DFT results

| crystal | symmetry | method | remark | result |
|---|---|---|---|---|
| LaWN₂ | #123 | GGA-PBEsol | - | volume of the unit cell (4 atoms) 56.05 Å³ |
| Ba₃In₂As₂P₂ | #8 | GGA-PBEsol | - | volume of the unit cell (Z = 2) 529.9 Å³ |
| TlAlTe₂ | #140 | DFT-LDA | - | volume of the unit cell 456.1 Å³; number of formula units Z 4 |
| RhSbS | #198 | GGA-PBEsol | - | volume of the unit cell (12 atoms) 217.7 Å³ |
| AuCrO₂ | #166 | SevenNet-0 (machine-learned potential) | not the ground state | volume of the unit cell (hexagonal axes) 152.2 Å³; number of atoms in the cell 12 |
| Cu₂MgCl₄ | #121 | MACE-MPA-0 (machine-learned potential) | - | volume of the unit cell 338.3 Å³; number of atoms in the cell 14 |
| cubic ScPb₂TaO₆ | #225 | SevenNet-0 (machine-learned potential) | - | volume of the unit cell 553.3 Å³; number of atoms in the cell 40 |
| K2PbCuI6 | Fm-3m | r²SCAN | - | volume of the unit cell (Z = 4) 1636 Å³ |
| Lu₂In₂Hf₃O₁₂ | #2 | r²SCAN | - | volume of the unit cell 237.5 Å³; number of formula units Z 1; volume per atom 12.50 Å³ |
| C₂H₁₀K₄N₂OPbSe₄ | #2 | r2SCAN+rVV10 | - | volume of the unit cell 802.6 Å³; number of atoms in the cell 48 |
| Sc₂Hf₃Zr₂ | #12 | r²SCAN | - | volume of the unit cell (Z = 2) 321.7 Å³ |
| CdZn₃O₄ | #166 | PET-OMat-S (machine-learned potential) | - | volume of the unit cell (hexagonal axes) 264.7 Å³; number of formula units Z 3; volume per atom 11.03 Å³ |
| ScInS3 | C2/m | r2SCAN+rVV10 | - | volume of the unit cell 433.2 Å³; number of formula units Z 4 |
| TaAlN₂ | #164 | r²SCAN | - | volume of the unit cell 38.49 Å³; number of formula units Z 1 |
| PdCrO2 | R-3m | optB86b-vdW | - | volume of the unit cell (hexagonal axes) 132.5 Å³; number of atoms in the cell 12 |
| Li₃LuAs₂ | #12 | N12 | - | volume of the unit cell (Z = 2) 194.5 Å³; volume per atom 16.21 Å³ |
| wurtzite indium phosphide | #186 | Vashishta (force field) | - | volume of the unit cell 103.4 Å³; number of formula units Z 2 |
| Mg2Hg2STe3 | P3m1 | r²SCAN | - | volume of the unit cell 256.5 Å³; number of atoms in the cell 8 |
| NaLiAl2O4 | C2221 | r²SCAN | - | volume of the unit cell 368.1 Å³; number of atoms in the cell 32; volume per atom 11.50 Å³ |
| CsCdBiBr₆ | #149 | r²SCAN | - | volume of the unit cell (9 atoms) 377.7 Å³ |
| Cr₅NiS₈ | #2 | GGA-PBEsol | not the ground state | volume of the unit cell 207.1 Å³; number of atoms in the cell 14 |
| Cu2AuGe | Pmmn | r²SCAN | - | volume of the unit cell (8 atoms) 113.7 Å³ |
| cubic aluminum phosphide | - | PBEsol+D3(BJ) | - | volume of the unit cell (Z = 4) 159.9 Å³ |
| TiTaC₂ | #10 | r²SCAN | - | volume of the unit cell 128.3 Å³; number of atoms in the cell 12 |
| Mg₃RhAl₃Si₂ | #189 | TM | - | volume of the unit cell (9 atoms) 149.6 Å³ |
| VRh | P4/mmm | r²SCAN | - | volume of the unit cell (2 atoms) 26.80 Å³; volume per atom 13.40 Å³ |
| NbRu₅Al₄ | #123 | SevenNet-l3i5 (machine-learned potential) | - | volume of the unit cell 141.8 Å³; number of formula units Z 1 |
| Ag2PdSn | Pmmn | PET-MAD-S 1.6 (machine-learned potential) | - | volume of the unit cell 142.5 Å³; number of formula units Z 2 |
| CdZnSe₂ | #122 | PET-OMAD-S (machine-learned potential) | - | volume of the unit cell 401.2 Å³; number of atoms in the cell 16; volume per atom 25.07 Å³ |
| Ru₂NiAl₃ | #123 | PET-OMat-S (machine-learned potential) | - | volume of the unit cell (Z = 1) 78.66 Å³ |
| CsRb₂MnO₄ | #121 | GGA-PBEsol | - | volume of the unit cell 336.2 Å³; number of atoms in the cell 16; volume per atom 21.01 Å³ |
| TiNbN | #129 | PET-OMat-S (machine-learned potential) | - | volume of the unit cell 77.66 Å³; number of formula units Z 2 |